Compound	Space group	Theory	Remark	Magnetic moment [μB per formula unit]
Mn₂GeAl	#123	LDA	other calculations of this phase find no net moment	2.66
FeOBr	#13	r²SCAN+rVV10	-	0.00
InMn₂Rh₃	#123	r2SCAN	another spin order may be lower	8.95
BaNd₂NiO₅	#71	r²SCAN+U	4f moments left out	0.00
Ni₅Al	#59	WC	another spin order may be lower	0.77
CaMnO₂	#141	HSE06	-	0.00
Cr₂MnGe	#59	r2SCAN	-	3.8
MgCuAs	#129	HSEsol	-	0.00
WB₆O₁₂	#148	r2SCAN	-	0.00
Sr₃Mn₂O₅F₂	#139	r2SCAN	-	0.00
Mg7HfSn7GeF48	P1	r2SCAN	-	0.00
rammelsbergite (NiAs₂)	#58	r²SCAN+rVV10	-	0.00
CdFeC₂O₆	#148	r²SCAN+rVV10	another spin order may be lower	4.0
IrAu₄Zn₅	#83	r2SCAN	-	0.00
Cs₃SbBr₆	#225	PBE	-	0.00
Rb2BaMnI6	R-3	r²SCAN+U+rVV10	-	0.00
NdMg₃	#221	PBE	4f moments left out	0.00
Pb₄Bi₂S₇	#166	r²SCAN+rVV10	-	0.00
CaPtGe₃	#107	r2SCAN	-	0.00
Ca2RhO4	I4/mmm	LDA	-	0.00
spinel Co₃O₄	-	WC	doubtful: the run may have ended in a false, metastable or unconverged electronic or spin state; other calculations of this phase find no net moment	3.00
PbY₂ThTe₆	#12	r²SCAN+rVV10	-	0.00
BaTi2Rh2	I4/mmm	r2SCAN	-	0.00
LaCu₃S₃	#62	HSE06+D3	-	0.00